With r²SCAN, we obtain for rhombohedral Gd2Mn2Ni5Cu3 in R3m a magnetic moment of 4.72 μB per formula unit.
Calculations on CeThN2 in R-3m with r²SCAN (remark: the magnetic order is undecided) yield a magnetic moment of 0.00 μB per formula unit.
With r²SCAN, we obtain for ZrMo2N4 in Pnnm a magnetic moment of 0.00 μB per formula unit.
Calculations on monoclinic Ba3HfTi2O9 in Cm with r2SCAN+rVV10 yield a magnetic moment of 0.00 μB per formula unit.
With PBE, we obtain for tetragonal LiLaRu2O6 in P4/mmm (remark: doubtful; another spin order may be lower) a magnetic moment of 1.07 μB per formula unit.
Calculations on rhombohedral Mg2VB5 in R-3m with r²SCAN yield a magnetic moment of 0.00 μB per formula unit.
With r²SCAN, we obtain for tetragonal PaUN2 in P4/mmm (remark: the magnetic order is undecided) a magnetic moment of 1.62 μB per formula unit.
Calculations on hexagonal CoCuAl2 in P-6m2 with RPBE (remark: another spin order may be lower) yield a magnetic moment of 0.83 μB per formula unit.